First-principles data

Crystal, Space group, Theory, Remark, Result
orthorhombic PtF4(010) covered by cubic SrSe(100), -, r²SCAN+rVV10 with HSE06 band edges, -, valence band offset (SrSe relative to PtF4) 0.611 eV; conduction band offset (SrSe relative to PtF4) 0.249 eV
IrW3Ta4, "Pmmm, orthorhombic", r2SCAN meta-GGA, "metallic, and in good metals electrons carry most of the heat", K/μ 2.46; longitudinal acoustic velocity 4.75 km s⁻¹; shear-wave speed cs 2.44 km s⁻¹; average sound velocity 2.73 km s⁻¹; Debye characteristic temperature 319 K; amorphous limit of the lattice thermal conductivity 0.82 W/mK